Calculated properties

Calculations on B2 CoAl in Pm-3m with vdW-DF-cx yield a net moment per formula unit of 0.00 μB.
With BLYP, we obtain for Co3 Fe1 in Pm-3m, cubic a net moment per formula unit of 7.58 μB.
Calculations on FePtNi2N in P4/mmm with DFT-HSE06 (remark: not the ground state) yield a net moment per formula unit of 1.81 μB.
With r2SCAN+rVV10, we obtain for elpasolite Rb2NaCrF6 a net moment per formula unit of 3.0 μB.
With DFT-r2SCAN, we obtain for Ge3 Zr2 in Fdd2, orthorhombic a net moment per formula unit of 0.00 μB.
With DFT-r2SCAN, we obtain for Li1 Ni2 Zr1 in Fm-3m, cubic a net moment per formula unit of 0.00 μB.
Calculations on Hg1 Mg24 O32 Zn7 in P-42m, tetragonal with DFT-r2SCAN yield a net moment per formula unit of 0.00 μB.
Calculations on Ba4FeRe2O12 in C2/m with DFT-r2SCAN (remark: other calculations of this phase find no net moment) yield a net moment per formula unit of 4.01 μB.
With vdW-DF3-opt2, we obtain for B1 C1 Y2 in C2/m, monoclinic a net moment per formula unit of 0.00 μB.
With DFT-PBEsol, we obtain for CrPd3Cu3 in P63/m (remark: not the ground state) a net moment per formula unit of 3.51 μB.
Calculations on Ga2 Ge1 Hf1 Lu2 Mg2 O12 in Ibca, orthorhombic with HSEsol yield a net moment per formula unit of 0.00 μB.
With DFT-HSE06, we obtain for Cd1 Hg1 O4 V1 in Cm, monoclinic (remark: another spin order may be lower) a net moment per formula unit of 1.00 μB.
Calculations on Fe1 Ta1 Zr2 in P4mm, tetragonal with DFT-r2SCAN yield a net moment per formula unit of 1.33 μB.
Calculations on Ga1 Si3 V12 in Pmmm, orthorhombic with DFT-r2SCAN yield a net moment per formula unit of 3.83 μB.
With r2SCAN+rVV10, we obtain for Cs4 Pt1 Sn9 in P63mc, hexagonal a net moment per formula unit of 0.00 μB.
With DFT-r2SCAN, we obtain for Cd3 Pt2 Rb1 in P6/mmm, hexagonal a net moment per formula unit of 0.00 μB.